r²SCAN run on Zr4Ir (I4/m) finished: theoretical density = 8.87 g/cm³, formation energy with respect to competing phases = 60 meV/atom, atomization energy per atom = 6.36 eV atom⁻¹, electronic density of states at the Fermi level N(E_F) = 1.03 per eV per atom
r²SCAN run on Ac2HgF8 (C2/m) finished: E above hull = 37 meV/atom, atomization energy per atom = 5.05 eV atom⁻¹, theoretical density = 8.33 g/cm³, heat of formation with spin-orbit effects included = -3.721 eV atom⁻¹